Simulation summary

Compound	Symmetry	Method	Mean distance between the lithium site and the 4 closest atoms [Å]
GaCdLiTe3	Cm, monoclinic	GGA-PBEsol	2.699